According to PBEsol, W2CoNi [Pmmm] has a volume of the unit cell (4 atoms) of 51.42 Å³ and a volume per atom of 12.85 Å³.
According to r²SCAN, FeAuBi3 [P21/m] has a volume of the unit cell (10 atoms) of 254.2 Å³ and a volume per atom of 25.42 Å³.
According to PBEsol, NiPt8 [I4/mmm] has a volume of the unit cell of 262.7 Å³, a number of atoms in the cell of 18 and a volume per atom of 14.59 Å³.
According to HSEsol, AlInNa2Te4 [I-4] has a volume of the unit cell of 562.9 Å³, a number of atoms in the cell of 16 and a volume per atom of 35.18 Å³.
At the HSE06 level, Ba16O48PtSr7U8 [P-1] shows a volume of the unit cell of 1370 Å³, a number of atoms in the cell of 80 and a volume per atom of 17.13 Å³.
According to SevenNet-l3i5 (machine-learned potential), HfTiSi2O8 [I-4m2] has a volume of the unit cell of 251.9 Å³, a number of formula units Z of 2 and a volume per atom of 10.50 Å³.
According to LAK, AuGaZr [P6_3/mmc] has a volume of the unit cell (Z = 2) of 113.7 Å³ and a volume per atom of 18.95 Å³.
At the r2SCAN+U level, ramsdellite MnO2 shows a volume of the unit cell (Z = 4) of 119.6 Å³.
According to r2SCAN+rVV10, PmSCl [P21/c] has a volume of the unit cell of 315.6 Å³ and a number of formula units Z of 4.
At the PET-MAD-S 1.6 (machine-learned potential) level, Al3Ir [Cmcm] shows a volume of the unit cell (Z = 4) of 240.0 Å³.
At the HSE06 level, Pd4Sb4Ti3 [I-42m] shows a volume of the unit cell (22 atoms) of 457.8 Å³ and a volume per atom of 20.81 Å³.
At the PBEsol level, CaMgPSbSr [Cmc2_1] shows a volume of the unit cell (20 atoms) of 556.9 Å³.
At the r²SCAN level, Ge6PtTm2 [Amm2] shows a volume of the unit cell of 352.3 Å³ and a number of atoms in the cell of 18.
According to PBEsol, Ag2Au [Immm] has a volume of the unit cell (6 atoms) of 100.4 Å³.
At the PBE level, Nb2CP [P63/mmc] shows a volume of the unit cell of 109.4 Å³ and a number of atoms in the cell of 8.
According to PBE, hexagonal Gd2O3 [P-3m1] has a volume of the unit cell (Z = 1) of 72.27 Å³.
According to LDA, CdCu2SSe3Sn [Cm] has a volume of the unit cell of 358.1 Å³ and a number of formula units Z of 2.
At the r²SCAN level, LiN2Nb [Fdd2] shows a volume of the unit cell (Z = 8) of 325.1 Å³.
At the OFR2 level, K2Cd2STe2 [C2/m] shows a volume of the unit cell of 450.5 Å³, a number of atoms in the cell of 14 and a volume per atom of 32.18 Å³.
According to r2SCAN+rVV10, IrNi2Rh [I-4m2] has a volume of the unit cell of 97.02 Å³, a number of atoms in the cell of 8 and a volume per atom of 12.13 Å³.
At the r²SCAN level, CsH5KP [Cm] shows a volume of the unit cell (16 atoms) of 304.6 Å³.
At the r²SCAN level, AuSrTa3 [I4mm] shows a volume of the unit cell (10 atoms) of 231.2 Å³.
According to r²SCAN, CaGe2NiRu [I-4m2] has a volume of the unit cell (10 atoms) of 171.2 Å³.
According to HSE06, Ba2CdO6W [C2/m] has a volume of the unit cell (Z = 2) of 291.2 Å³.
At the PBEsol level, chalcopyrite GeSb2Zn shows a volume of the unit cell (16 atoms) of 450.3 Å³.
At the r2SCAN+U level, Al2FeLi3O6 [P4_32_12] shows a volume of the unit cell (48 atoms) of 517.9 Å³.
According to r²SCAN, CsHoZnTe3 [Cmcm] has a volume of the unit cell (Z = 4) of 877.9 Å³.
According to SevenNet-0 (machine-learned potential), Sc3SnZn2 [P4/mmm] has a volume of the unit cell (Z = 1) of 120.9 Å³.
At the r²SCAN level, Pt4GeSe5 [R-3m] shows a volume of the unit cell (hexagonal axes) of 557.6 Å³ and a number of atoms in the cell of 30.
At the PBE level, B4FeHo [Pbam] shows a volume of the unit cell of 224.4 Å³ and a number of atoms in the cell of 24.
At the r2SCAN+rVV10 level, Mn3AlC [Pm-3m] (remark: doubtful) shows a volume of the unit cell of 61.83 Å³, a number of atoms in the cell of 5 and a volume per atom of 12.37 Å³.
According to PET-OMAD-S (machine-learned potential), AuIn [P4/mmm] has a volume of the unit cell (Z = 1) of 39.89 Å³ and a volume per atom of 19.94 Å³.